{"formula": "ScF3", "sg": "Pm-3m, no. 221", "xc": "PBE0", "total magnetic moment per formula unit [μB]": 0.00}
{"formula": "Nd2O2(CN2)", "sg": "P-3m1, no. 164", "xc": "r²SCAN", "remark": "4f moments left out", "total magnetic moment per formula unit [μB]": 0.00}
{"formula": "Cs3ThPu2Te6", "sg": "C2/m, no. 12", "xc": "r2SCAN+rVV10", "total magnetic moment per formula unit [μB]": 0.00}
{"formula": "BaCoSi", "sg": "P4/nmm, no. 129", "xc": "r²SCAN", "total magnetic moment per formula unit [μB]": 0.35}